Within r2SCAN, LaRh5P2 (Immm) is found to have an elastic constant C44 of 26.3 GPa, an elastic constant C55 of 127 GPa and an elastic constant C66 of 78.7 GPa.

Ni3Si5Zr2 (Ibam) was studied in r2SCAN, where its elastic constant C44 equals 86.4 GPa, its elastic constant C55 equals 49.4 GPa and its elastic constant C66 equals 83.8 GPa.

Within r2SCAN, CsO8PrS2 (Pnna) is found to have an elastic constant C44 of 15.6 GPa, an elastic constant C55 of 29.8 GPa and an elastic constant C66 of 15.3 GPa.

Within r²SCAN+rVV10, Al2S2Se (C2/m) is found to have an elastic constant C44 of 33.9 GPa, an elastic constant C55 of 4.7 GPa, an elastic constant C66 of 13.1 GPa, an elastic constant C15 of 1.4 GPa, an elastic constant C25 of 0.0 GPa and an elastic constant C35 of -5.4 GPa.